Crystal; Space group; Functional; EFG Vzz (Cr) [×10²¹ V/m²]; Electric field gradient asymmetry η at the chromium nucleus; Size of the Cr NMR quadrupolar coupling CQ [MHz]; Highest NQR transition frequency for Cr [MHz]; EFG Vzz (Ga) [×10²¹ V/m²]; Electric field gradient asymmetry η at the gallium nucleus
CrMn4Ga; C2/m; DFT-r2SCAN; 0.48; 0.01; 1.74; 0.869; 3.08; 0.32